DFT results

With r²SCAN, we obtain for rhombohedral NaPb$_{2}$ScO$_{6}$ (sodium lead scandium oxide) (R3) a 2p-projected electron count per O site in the occupied bands of 4.9 and an occupied O 2p band center relative to the valence band maximum of -1.46 eV.